DFT results

Q: What does Boltzmann equation in r2SCAN give for beta-sodium metavanadate [Pnma]?
A: The share of the lattice thermal conductivity that is tunnelling between modes at 300 K by the Boltzmann equation in r2SCAN is 19.23 %, the ratio of the best direction's lattice thermal conductivity to the worst's at 300 K by the Boltzmann equation in r2SCAN is 4.16, the lattice thermal conductivity in its worst direction at 300 K by the Boltzmann equation in r2SCAN is 0.95 W/(m K), the mean width of the phonons, as a share of their frequency, at 300 K by the Boltzmann equation in r2SCAN is 5.25 % and the mean lattice thermal conductivity in r2SCAN at 300 K is 2.05 W/(m K).

Task: estimate the DFT-r2SCAN result for Fe4Al2GeSi [P1].
Answer: shear modulus 87 GPa and Young's modulus 218 GPa

Q: What does BEEF-vdW give for CaAl4As4S [P3m1] (compare: mixture)?
A: The formation energy in BEEF-vdW is -0.797 eV per atom, the spread of the formation energy over BEEF-vdW's ensemble is 0.222 eV per atom, the spread of the energy above the mixture of its competing phases is 8 meV per atom and the share of the ensemble in which it lies below the mixture of its competing phases is 0.00 %.

Task: estimate the HSE06 + spin-orbit coupling result for free carriers (electrons) in AgAsO3 [R-3].
Answer: Seebeck coefficient at 600 K (doping 1e+18 per cm³) -428 μV/K, Seebeck coefficient at 600 K (doping 1e+19 per cm³) -236 μV/K and Seebeck coefficient at 600 K (doping 1e+20 per cm³) -82 μV/K

Task: estimate the r2SCAN+U result for CsMo(AsO4)2 [P-1].
Answer: energy above hull 39 meV/atom and density 4.04 g/cm³

Task: estimate the DFT-PBEsol result for Y4NS3 [Cmmm].
Answer: bulk modulus 111 GPa

Task: estimate the r2SCAN + spin-orbit coupling result for hole carriers in half-Heusler HfIrSb.
Answer: Seebeck coefficient at 900 K (doping 1e+18 per cm³) 660 μV/K, Seebeck coefficient at 900 K (doping 1e+19 per cm³) 465 μV/K, Seebeck coefficient at 900 K (doping 1e+20 per cm³) 275 μV/K and Seebeck coefficient at 900 K (doping 1e+21 per cm³) 130 μV/K

Q: What does SevenNet-l3i5 (machine-learned potential) give for MgCdSn2Sb4 [I-4]?
A: The formation energy is -0.1 eV/atom.